## NbCuSn [Pnma]
r2SCAN meta-GGA results
niobium electric field gradient (Vzz): -2.92 ×10²¹ V/m²
electric field gradient asymmetry η at the niobium nucleus: 0.03
Nb NQCC (absolute value): 22.6 MHz
highest NQR transition frequency for Nb: 3.77 MHz
copper electric field gradient (Vzz): 3.14 ×10²¹ V/m²
electric field gradient asymmetry η at the copper nucleus: 0.50

## BiN3S4Cl4 [P-1]
r²SCAN+rVV10 results
conduction-band density-of-states effective mass: 8.7 m_0
conduction band effective density of states Nc at 300 K: 6.5e+20 per cm³
energy separation to the next conduction band: 0.33 eV
hole effective mass mp*: 7.8 m_0
effective hole mass for density of states calculations: 8.1 m_0
NV (300 K): 5.8e+20 per cm³